First-principles data

Crystal, Space group, System, Method, Remark, Result
zinc-blende SiC, -, Na at the Si position (Na_Si), DD-RSH-CAM, further charges may be stable, luminescence band width at 300 K for capture of a hole by the defect with charge -1 0.40 eV
MoErO4Cl, "C2/m, monoclinic", Cr at the Mo position (Cr_Mo), r2SCAN with HSE06 band edges, further charges may be stable, luminescence band width at 300 K for capture of a hole by the defect with charge -1 0.73 eV
magnesite (MgCO3), R-3c, Li on Mg's site, r2SCAN with HSE06 band edges, further charges may be stable, full width at half maximum of the emission band at 300 K for electron capture at charge 0 0.90 eV
CH10AlFN2O6P2, "Cmcm, orthorhombic", "H-site vacancy (V_H), Wyckoff position 8f (0, 0.52, 0.63)", r2SCAN+rVV10 with HSE06 band edges, -, luminescence band width at 300 K for capture of a hole by the defect with charge -1 0.85 eV
tetragonal MoSrO4, -, Sr-site vacancy (V_Sr), r2SCAN with HSE06 band edges, further charges may be stable, full width at half maximum of the emission band at 300 K for electron capture at charge -1 0.76 eV
Ba2Ge2Te5, "Pna21, orthorhombic", "I at the Te position (I_Te), site at 0.08 0.7 0.55, multiplicity 4, Wyckoff letter a", r2SCAN+rVV10 with HSE06 band edges, -, luminescence band width at 300 K for capture of a hole by the defect with charge 0 0.28 eV
GaLaSrO4, "I4mm, tetragonal", Fe at the Ga position (Fe_Ga), r2SCAN with HSE06 band edges, further charges may be stable, full width at half maximum of the emission band at 300 K for electron capture at charge +1 0.74 eV
V4Bi6CaO20, "P-1, triclinic", "F at the O position (F_O), Wyckoff site 2i, x = 0.25, y = 0.19, z = 0.76", r2SCAN with HSE06 band edges, -, luminescence band width at 300 K for capture of a hole by the defect with charge 0 0.73 eV
Dy2OS2, "Pnma, orthorhombic", "N at the S position (N_S), Wyckoff 4c, x = 0.4, y = 0.25, z = 0.01", r2SCAN with HSE06 band edges, further charges may be stable, full width at half maximum of the emission band at 300 K for electron capture at charge 0 0.49 eV
TiK2O3, "Cmcm, orthorhombic", Ba at the K position (Ba_K), r2SCAN with HSE06 band edges, further charges may be stable, luminescence band width at 300 K for capture of a hole by the defect with charge 0 0.66 eV
BaSi4O9, P321, "As on Si's site, site 1a at 0 0 0", r2SCAN with HSE06 band edges, -, luminescence band width at 300 K for capture of a hole by the defect with charge -1 0.82 eV
Al7BN8, Cm, "Sn on Al's site, site 4b at 0.34 0.24 0.17", r2SCAN with HSE06 band edges, -, luminescence band width at 300 K for capture of a hole by the defect with charge 0 0.76 eV
TbPO4, "I41/amd, tetragonal", Mn at the Tb position (Mn_Tb), r2SCAN with HSE06 band edges, -, full width at half maximum of the emission band at 300 K for electron capture at charge 0 0.81 eV
HfZr3O8, P1, Al on Hf's site, r2SCAN with HSE06 band edges, -, full width at half maximum of the emission band at 300 K for electron capture at charge 0 0.69 eV
Ga6Ca5O14, "Cmc21, orthorhombic", "Ca-on-Ga antisite defect (Ca_Ga), at (0.24, 0.1, 0.27) on the 8b Wyckoff position", r2SCAN with HSE06 band edges, further charges may be stable, full width at half maximum of the emission band at 300 K for electron capture at charge 0 0.65 eV
Zn3CdSe4, "Amm2, orthorhombic", "Se-on-Zn antisite defect (Se_Zn), 4e site (0.5, 0.25, 0.25)", r2SCAN+rVV10 with HSE06 band edges, further charges may be stable, luminescence band width at 300 K for capture of a hole by the defect with charge -2 0.34 eV